First-principles data

We ran r²SCAN on InMg2Ca6 in P-3m1, no. 164 (remark: metallic, and in good metals electrons carry most of the heat) and found that its glass limit of κ_lat is 0.46 W/(m·K).